Calculated properties

| Compound | Symmetry | Functional | Volume per atom [Å^3/atom] |
|---|---|---|---|
| Y₅Si₃ | No. 193 | HSE06 | 24.6 |
| InPd | No. 63 | r2SCAN | 17.9 |
| AlRb₃Cs₃F₈ | No. 166 | r2SCAN | 24.4 |
| Ga₅P₂AsSb₂ | No. 44 | HSE06 | 24.1 |
| YAgO2 | P63/mmc | MS-PBEl | 16.8 |
| Nb₃Ti₃B₄ | No. 38 | r2SCAN | 12.2 |
| Au₄Pd₃Ti₂ | No. 12 | PET-MAD-S 1.6 (machine-learned potential) | 16.0 |
| Al2SnI6 | R3 | PET-OMAD-S+D3(BJ) (machine-learned potential) | 35.8 |